Calculated properties

| compound | space group | theory | remark | result |
|---|---|---|---|---|
| CoNiPt2Sc4 | R-3m, no. 166 | r²SCAN | - | conventional cell volume (hexagonal axes, 24 atoms) 399.1 Å³; volume per atom 16.63 Å³ |
| S4TiZr | P21212, no. 18 | PET-OMat-S (machine-learned potential) | - | cell volume 253.2 Å³; number of formula units Z 2 |
| Br6CaMgTl2 | R-3, no. 148 | LDA | - | unit cell volume (hexagonal axes) 881.6 Å³; number of formula units Z 3; volume per atom 29.39 Å³ |
| Fe4CoAl2 | R-3m | PBEsol | - | cell volume (hexagonal axes) 235.3 Å³; number of formula units Z 3 |
| GeHgSe | P21/m, no. 11 | PET-OMat-S (machine-learned potential) | doubtful: it relaxed to a cell whose proportions differ from the given one's by over 8% | unit-cell volume (6 atoms) 170.8 Å³ |
| CaF6Sn2 | P42/m, no. 84 | PBE | - | unit-cell volume 508.1 Å³; number of atoms in the cell 18 |
| Cl7MoTa | P42/mmc, no. 131 | r2SCAN+U | - | cell volume V (18 atoms) 513.7 Å³ |
| ilmenite iron titanium trioxide | - | LDA | - | unit cell volume (hexagonal axes, Z = 6) 292.5 Å³; volume per atom 9.750 Å³ |
| Zr2InC | R-3m | r²SCAN | - | conventional cell volume (hexagonal axes, 12 atoms) 220.3 Å³; volume per atom 18.36 Å³ |
| Ga2HfNb2Zr | I4mm, no. 107 | PBEsol | - | unit cell volume 218.1 Å³; number of formula units Z 2 |
| ZrB12 (zirconium dodecaboride) | Fm-3m, no. 225 | r²SCAN | - | cell volume (Z = 4) 404.0 Å³ |
| Ag3Mg6Zn | P21/m, no. 11 | r²SCAN | - | cell volume V (Z = 2) 371.6 Å³ |
| Au3Cr | Pm-3m, no. 221 | MACE-MPA-0 (machine-learned potential) | - | unit cell volume (4 atoms) 70.87 Å³ |
| TiSi (titanium monosilicide) | P63/mmc, no. 194 | PBEsol | - | cell volume V (4 atoms) 58.35 Å³ |
| NZnZr2 | C2/m, no. 12 | r²SCAN | - | volume of the conventional unit cell 128.6 Å³; number of atoms in the cell 8; volume per atom 16.07 Å³ |
| AgBiOTe | P4/nmm | r2SCAN+rVV10 | - | unit cell volume 166.9 Å³; number of formula units Z 2 |
| Cd3S3TeZn | P3m1, no. 156 | PET-OMAD-S (machine-learned potential) | - | cell volume V 203.4 Å³; number of formula units Z 1 |
| Hf2ZrGeO8 | I-4 | SG4 | - | volume of the conventional unit cell (Z = 2) 256.3 Å³; volume per atom 10.68 Å³ |
| Y2PdZnO6 | R-3 | HSE06 | - | unit cell volume (hexagonal axes, Z = 3) 352.8 Å³ |
| Sn3SiO8 | Immm | LDA | - | conventional cell volume 259.0 Å³; number of formula units Z 2 |
| Cd2PSb3Sn2 | C2, no. 5 | PBEsol | - | volume of the conventional unit cell 506.5 Å³; number of formula units Z 2; volume per atom 31.65 Å³ |
| Cu3Ir3V2 | P-6m2, no. 187 | PET-MAD-S 1.6 (machine-learned potential) | - | unit cell volume (Z = 1) 104.5 Å³ |
| BiTaO4 (bismuth orthotantalate) | Cmmm, no. 65 | PBEsol | - | cell volume (12 atoms) 168.9 Å³ |
| rock-salt lanthanum monosulphide | Fm-3m, no. 225 | PBE | - | cell volume V 204.9 Å³; number of atoms in the cell 8 |